At the HSE06 level, Y4Ir2AgAuC2 (I4/mmm) shows an electronic density of states near the Fermi level (within about 0.4 eV) of 0.260 states/eV per atom, a GH of 66.51 GPa, a Hill-averaged Young's modulus of 169.7 GPa, a highest Gamma-point phonon wavenumber of the calculated cell of 986.1 cm-1, a ν_VRH of 0.276 and a longitudinal wave velocity of the polycrystalline aggregate of 4.826 km/s. At the vdW-DF3-opt2 level, Ta substituting for Ti in Ti2MoGe6 (C222) (1 in 8) shows an electronic density of states near the Fermi level (within about 0.4 eV) of 0.375 states/eV per atom. At the PBEsol level, Ta2Sb2SO (P-1) shows an electronic density of states near the Fermi level (within about 0.4 eV) of 0.468 states/eV per atom. At the PBEsol level, FePt2Zn (P4/mmm) shows an electronic density of states near the Fermi level (within about 0.4 eV) of 0.512 states/eV per atom, a spin polarisation of the electronic states near the Fermi level of -39.83 % and a maximum local spin moment of 3.012 μ_B.